Calculated properties

- CrPt5 (No. 123): GGA-PBEsol unit-cell volume (Z = 1) 86.35 Å³
- LaNi2Ga (No. 194): SevenNet-l3i5 (machine-learned potential) conventional cell volume (Z = 2) 146.7 Å³, volume per atom 18.34 Å³